AlReGe in P4/nmm / DFT (r2SCAN) / calculated least direct gap 1.04 eV
PuCuKBr5 in C2/c / r2SCAN+rVV10 / electron mass (along c) 15 m_e / electron mass (along b) 23 m_e / electron mass (normal to the bc plane) 35 m_e
ScZn11Ga in C2/m / DFT (r2SCAN) / electrons per atom (filled shells, Ga 4p) 3.6 / band centre from the Fermi level (filled shells, Ga 4p) -4.40 eV
Cu2AgCs3Cl8 in C2/m / r2SCAN+rVV10 / electron mass (along b) 1.6 m_e
CoPdNi in C2/m, (100) surface, 5.3 Å film / LDA+SOC / magnetic moment 1.0 μB/atom
tetragonal CHN, under 6 GPa / HSE06+BSE / binding energy of the lowest direct exciton 2.268 eV / energy of the lowest bright exciton 6.250 eV / refractive index at 589 nm with excitons 1.821
C15H15ClN4O4 in P-1 / r2SCAN+rVV10 / electrons per atom (filled shells, N 2p) 2.8 / band centre from the valence band top (filled shells, N 2p) -5.13 eV / electrons per atom (filled shells, Cl 3p) 5.0 / band centre from the valence band top (filled shells, Cl 3p) -3.54 eV
NiScGe2 in Immm / DFT (r2SCAN) / elastic constant (C44) 60.3 GPa / elastic constant (C55) 34.4 GPa / elastic constant (C66) 56.7 GPa
ZrWGe2 in P-6m2 / DFT (PBEsol) / volume 17 Å³/atom
Pt3NbSe6Te2 in P3m1 / SOGGA (remark: doubtful: it includes the strain energy of another functional's geometry) / formation energy -0.4 eV/atom
Zn3Au9Ca2 in C222 / DFT (r2SCAN) / interband ε2 (0.5 eV) 53 / interband ε2 (0.75 eV) 41 / interband ε2 (1 eV) 40 / interband ε2 (1.25 eV) 31 / interband ε2 (1.5 eV) 27 / interband ε2 (2 eV) 17
ZnY6Se2S3 in C2/m / DFT (r2SCAN) / volume 23 Å³/atom